r2SCAN predicts that Co2 Ga1 Mn2 (space group R-3m, No. 166) has a volume of the conventional unit cell (hexagonal axes, 15 atoms) of 184.7 Å³ and a volume per atom of 12.31 Å³.